Computed values

We ran PBEsol on GaAgCaTe3 (Cm) (remark: doubtful: the gap is so narrow that the bands may be inverted) and found that its m_h* (harmonic average over directions) is 0.460 m0.
We ran PET-OMAD-S (machine-learned potential) on Rh2NbTi5 (P-4m2) and found that its V/N is 15 Å3/atom.
When Cr2GeTe3 (P63/mmc) is calculated with r²SCAN+rVV10, the net magnetic moment μ is 1.3 μ_B/atom.
We ran r2SCAN on the (010) surface of BiMoO4 (Cmcm) (ending in half a plane of O over MoO) and found that its direction-averaged surface stress (tensile positive) is -2.3 N/m.
We ran HSE06 on VOF2 (P1) and found that its calculated energy band gap is 2.5 eV.
We ran r²SCAN+rVV10 with HSE06 band edges on I-42m Cu2HgSiTe4(110) on P21/c Pb2O3(10-1) and found that its VBO (film − the substrate) is 1.21 eV and its CBO (film − the substrate) is -0.08 eV.
We ran r2SCAN on the (100) face of BiInO4 (Cmmm) (slab thickness = 10.2 Å) and found that its surface energy per unit area is 1.6 J m⁻².
When MgZnGe2As4 (Pc) is calculated with r2SCAN, the V/N is 24 Å3/atom.
When Al3AsTe3 (Cm) is calculated with HSE06 + spin-orbit coupling, the electrical conductivity per relaxation time σ/τ of the undoped material at 600 K is 0.00017 ×10¹⁸ per Ω m s and the electrical conductivity per relaxation time σ/τ of the undoped material at 900 K is 0.012 ×10¹⁸ per Ω m s.
We ran r²SCAN+rVV10 on Cs2SiTe2S (C2/m) and found that its elastic constant C44 is 3.6 GPa, its elastic constant C55 is 8.7 GPa, its elastic constant C66 is 1.7 GPa, its elastic constant C15 is 4.5 GPa, its elastic constant C25 is -1.9 GPa and its elastic constant C35 is -4.1 GPa.
We ran B1WC on GaTlSSe (P3m1) (uniaxial strain ε = +2.25% along [1-100]) and found that its calculated direct gap E_g,dir is 0.890 eV.
We ran HSE06 on NiCo3V2 (Cmmm) (external pressure of 5 GPa) and found that its average DOS within approximately ±0.2 eV of the Fermi level is 0.658 states/eV per atom.
When Pt2B (0001) (P63/mmc) on AlSb (110) (F-43m), fit 3 is calculated with r²SCAN+rVV10, the shortest interatomic distance across the interface is 2.42 Å and the interface dipole potential is 1.05 eV.
We ran r2SCAN on ScAg2Au (Pmmn) and found that its electronic density of states at the Fermi level N(E_F) is 0.39 per eV per atom.
We ran r²SCAN+U on bismuth manganite (BiMnO3) (C2/c) (T = 600 K) and found that its κ_lat (a axis) is 1.8 W/m·K, its b-direction phonon thermal conductivity k_ph is 1.4 W/m·K and its c-axis lattice thermal conductivity is 1.5 W/m·K.
When ScCuLiF6 (P42nm) is calculated with r2SCAN, the energy above the convex hull is 30 meV per atom, the crystal binding energy relative to isolated atoms is 4.82 eV per atom and the crystal density is 3.70 g/cm³.
We ran r²SCAN+rVV10 on rock-salt praseodymium bismuthide and found that its unscreened Drude plasma frequency ħω_p is 2.24 eV, its energy of the lowest-lying plasmon is 12.36 eV, its solar absorptivity of the opaque material is 58 %, its fraction of daylight transmitted by a 10-nm-thick film is 33 % and its avg. Im ε_inter for λ from 800 to 2500 nm is 13.
We ran r2SCAN on Ni15Fe4Ge (P4/mmm) and found that its net magnetic moment μ is 1.1 μ_B/atom.
When AuMoTi3 (Cmcm) is calculated with r2SCAN, the width of the hyperbolic frequency range is 0.00 eV and the avg. Im ε_inter for λ from 800 to 2500 nm is 55.
When Co2Cu2NiAg (Amm2) (1 + 1 superlattice) is calculated with PBEsol, the V/N is 12 Å3/atom.
When p-type carriers in Ga2Cu2SeS3 (C2) is calculated with r²SCAN + spin-orbit coupling (remark: The undoped crystal's own electrons and holes change the coefficient by 10 μV/K or more up to 10¹⁸ per cm³ at 900 K, and the second set's often at heavier doping and lower temperature too. Those values hang on the gap, and on giving electrons and holes the same relaxation time. r2SCAN usually makes a gap too narrow. HSE06 gives these bands a gap of 1.93 eV), the maximum PF/τ at room temperature is 14 ×10¹⁰ W/(m K² s), the maximum PF/τ at 600 K is 41 ×10¹⁰ W/(m K² s) and the maximum PF/τ at 900 K is 62 ×10¹⁰ W/(m K² s).
We ran HSE06 on platinum(II) sulfide (PtS) (P42/m) and found that its calculated energy band gap is 1.2 eV. Experiment gives PtS (tetragonal, B17, P42/mmc) an optical gap of 0.8 eV (polycrystal).
When GaSnIrS2 (Cm) is calculated with r2SCAN, the average Bader volume of Ga is 14.4 Å³, the average Bader volume of Sn is 19.2 Å³, the average Bader volume of Ir is 21.1 Å³ and the average Bader volume of S is 22.5 Å³.
When CuLiO (I4/mmm) is calculated with r²SCAN + spin-orbit coupling (remark: The undoped crystal's own electrons and holes change the coefficient by 10 μV/K or more up to 10¹⁸ per cm³ at 900 K, and the second set's often at heavier doping and lower temperature too. Those values hang on the gap, and on giving electrons and holes the same relaxation time. r2SCAN usually makes a gap too narrow. HSE06 gives these bands a gap of 2.29 eV), the electrical conductivity per relaxation time σ/τ of the undoped material at 900 K is 0.0012 ×10¹⁸ per Ω m s.